DFT results

DFT (r2SCAN) predicts that GaGe₂La₂ in Immm has a M_tot of 0.27 μB per formula unit.

DFT (r2SCAN) gives CdCuFe₄O₈ in Cm a total spin moment of 0.00 μB per formula unit.

DFT (r2SCAN) predicts that H₄LaTh in P4/mmm has a net magnetic moment of 0.00 μB per formula unit.

r2SCAN+rVV10 predicts that NaYPo2 in P-3m1 has a net magnetic moment of 0.00 μB per formula unit.

DFT (PBEsol) gives C₁₆MnNb₁₅ in Im-3m a total magnetic moment per formula unit of 0.00 μB.

DFT (r2SCAN) gives Cd2OsO6 in P42/mnm a net magnetic moment of 0.00 μB per formula unit.

DFT (r2SCAN) predicts that Co₃Ga in P6₃/mmc has a total spin moment of 5.05 μB/formula unit.

DFT (PBE) gives gamma-TiH in P42/mmc a net magnetic moment of 0.00 μB per formula unit.

DFT (r2SCAN) predicts that NiPt₄ in C2/m (remark: other calculations of this phase find no net moment) has a net magnetic moment of 1.69 μB/formula unit.

DFT-LDA gives ZrCr2MoN4 in P3m1 (remark: not the ground state; doubtful: the run may have ended in a false, metastable or unconverged electronic or spin state) a total magnetic moment per formula unit of 1.10 μB.

DFT (r2SCAN) gives CrHfN2 in P4/mmm (remark: another spin order may be lower) a total spin moment of 3.06 μB/formula unit.

DFT (r2SCAN) predicts that Fe₆GeMn in P-6m2 has a magnetic moment per formula unit of 20.10 μB.

DFT (r2SCAN) predicts that NiTi in I4/mmm has a total spin moment per formula unit of 0.00 μB.

revPBE gives Cr₂K₃P₃S₁₂ in P2₁/c (remark: it relaxed far from the starting structure; in its own antiferromagnetic order) a magnetic moment per formula unit of 0.00 μB.

r2SCAN+rVV10 gives Hg2PoSe in Pmmn a magnetic moment of 0.00 μB/formula unit.

hybrid DFT (HSE06) predicts that BaMnNa₂O₈P₂ in P-3m1 (remark: other calculations of this phase find no net moment) has a net moment per formula unit of 5.00 μB.

HISS gives HfZr2VTe8 in P2/m (remark: another spin order may be lower) a net magnetic moment of 2.01 μB/formula unit.

DFT (r2SCAN) predicts that Al₂Ba₂O₇Th in C2/c has a magnetic moment of 0.00 μB/formula unit.

hybrid DFT (HSE06) predicts that O₃RuSr in I4/mcm has a total magnetic moment of 2.00 μB/formula unit.

r2SCAN+rVV10 predicts that AsGe in R3m has a total spin moment of 0.00 μB/formula unit.

DFT (r2SCAN) gives Al₈Fe₃Ru in P4₂/mnm a magnetic moment of 0.00 μB/formula unit.

PBEsol+U gives ClErLa₂O₄ in P4/mmm (remark: not the ground state) a total magnetic moment per formula unit of 3.00 μB.

DFT (r2SCAN) predicts that N₃W₂ in Cm has a magnetic moment of 0.00 μB per formula unit.

DFT (r2SCAN) predicts that Bi₆O₁₂U in R-3 has a net moment per formula unit of 0.00 μB.